Computed values

| Formula | Symmetry | Method | Result |
|---|---|---|---|
| BO3Rb3 | #14 | r2SCAN | number of 4p electrons per rubidium atom in filled states 5.9; band center ε_4p − E_VBM of occupied Rb states -10.55 eV; number of 2p electrons per boron atom in filled states 1.1; band center ε_2p − E_VBM of occupied B states -3.61 eV; number of 2p electrons per oxygen atom in filled states 5.2; band center ε_2p − E_VBM of occupied O states -2.05 eV |
| La3Co2Al3 | C2/m | r2SCAN | number of 5d electrons per lanthanum atom in filled states 2.4; normalized first moment of the occupied La 5d projected density of states about E_F -2.14 eV; number of 4f electrons per lanthanum atom in filled states 0.2; normalized first moment of the occupied La 4f projected density of states about E_F -1.30 eV; number of 3d electrons per cobalt atom in filled states 8.0; normalized first moment of the occupied Co 3d projected density of states about E_F -1.64 eV |
| C24H22N4O6 | P-1 | r2SCAN+rVV10 | number of 2p electrons per nitrogen atom in filled states 3.2; band center ε_2p − E_VBM of occupied N states -5.97 eV |
| BaMg2Rh | #63 | r2SCAN | number of 5p electrons per barium atom in filled states 6.0; normalized first moment of the occupied Ba 5p projected density of states about E_F -13.83 eV; number of 4d electrons per rhodium atom in filled states 9.1; normalized first moment of the occupied Rh 4d projected density of states about E_F -1.82 eV |
| C12H14CaN2O8 | #12 | r2SCAN+rVV10 | number of 2p electrons per carbon atom in filled states 2.5; band center ε_2p − E_VBM of occupied C states -5.19 eV; number of 2p electrons per oxygen atom in filled states 4.8; band center ε_2p − E_VBM of occupied O states -3.42 eV; number of 2p electrons per nitrogen atom in filled states 3.7; band center ε_2p − E_VBM of occupied N states -5.29 eV |
| Cd4Te2SeS | I-42m | r2SCAN+rVV10 | number of 4d electrons per cadmium atom in filled states 10; band center ε_4d − E_VBM of occupied Cd states -8.16 eV; number of 5s electrons per tellurium atom in filled states 1.9; band center ε_5s − E_VBM of occupied Te states -10.66 eV; number of 5p electrons per tellurium atom in filled states 5.1; band center ε_5p − E_VBM of occupied Te states -1.84 eV |
| TlBa2PuF8 | I-4m2 | r2SCAN+U | number of 6s electrons per thallium atom in filled states 1.9; band center ε_6s − E_VBM of occupied Tl states -3.97 eV; number of 6p electrons per thallium atom in filled states 0.4; band center ε_6p − E_VBM of occupied Tl states -5.25 eV; number of 5p electrons per barium atom in filled states 5.9; band center ε_5p − E_VBM of occupied Ba states -12.24 eV |
| Ga2MgPd4Y | #166 | r2SCAN | number of 4d electrons per yttrium atom in filled states 1.9; normalized first moment of the occupied Y 4d projected density of states about E_F -2.77 eV; number of 4d electrons per palladium atom in filled states 9.4; normalized first moment of the occupied Pd 4d projected density of states about E_F -3.44 eV; number of 4s electrons per gallium atom in filled states 1.2; normalized first moment of the occupied Ga 4s projected density of states about E_F -6.95 eV |
| RbS2Yb | #166 | r2SCAN+rVV10 | number of 4p electrons per rubidium atom in filled states 6.0; normalized first moment of the occupied Rb 4p projected density of states about E_F -10.45 eV; number of 5d electrons per ytterbium atom in filled states 2.0; number of 4f electrons per ytterbium atom in filled states 13.2; normalized first moment of the occupied Yb 4f projected density of states about E_F -1.76 eV; number of 3p electrons per sulfur atom in filled states 4.8 |
| C2MnN2S2 | #12 | r2SCAN+rVV10 | number of 3p electrons per sulfur atom in filled states 4.3; band center ε_3p − E_VBM of occupied S states -3.40 eV |
| slawsonite (Al2O8Si2Sr) | - | r2SCAN | number of 3p electrons per aluminum atom in filled states 0.7; band center ε_3p − E_VBM of occupied Al states -3.38 eV; number of 3p electrons per silicon atom in filled states 0.9; band center ε_3p − E_VBM of occupied Si states -3.86 eV; number of 2p electrons per oxygen atom in filled states 5.2; band center ε_2p − E_VBM of occupied O states -2.28 eV |
| Br2Cu2IK | #11 | r2SCAN+rVV10 | number of 3p electrons per potassium atom in filled states 6.0; band center ε_3p − E_VBM of occupied K states -13.52 eV; number of 3d electrons per copper atom in filled states 9.8; band center ε_3d − E_VBM of occupied Cu states -1.32 eV; number of 5p electrons per iodine atom in filled states 5.4; band center ε_5p − E_VBM of occupied I states -3.32 eV |
| CaIrGa4 | Cmcm | r2SCAN | number of 5d electrons per iridium atom in filled states 8.2; normalized first moment of the occupied Ir 5d projected density of states about E_F -2.87 eV; number of 4s electrons per gallium atom in filled states 1.2; normalized first moment of the occupied Ga 4s projected density of states about E_F -6.21 eV; number of 4p electrons per gallium atom in filled states 2.1; normalized first moment of the occupied Ga 4p projected density of states about E_F -3.33 eV |
| In3MgSc2 | #65 | r2SCAN | number of 3d electrons per scandium atom in filled states 2.0; normalized first moment of the occupied Sc 3d projected density of states about E_F -1.24 eV; number of 5s electrons per indium atom in filled states 1.2; normalized first moment of the occupied In 5s projected density of states about E_F -5.58 eV; number of 5p electrons per indium atom in filled states 2.5; normalized first moment of the occupied In 5p projected density of states about E_F -2.57 eV |
| PdRhVZn | #99 | r2SCAN | number of 3d electrons per zinc atom in filled states 10; normalized first moment of the occupied Zn 3d projected density of states about E_F -7.30 eV |
| Ge2SiV5 | #140 | r2SCAN | number of 3d electrons per vanadium atom in filled states 4.0; normalized first moment of the occupied V 3d projected density of states about E_F -1.83 eV; number of 4s electrons per germanium atom in filled states 1.4; normalized first moment of the occupied Ge 4s projected density of states about E_F -9.61 eV; number of 4p electrons per germanium atom in filled states 3.1; normalized first moment of the occupied Ge 4p projected density of states about E_F -3.65 eV |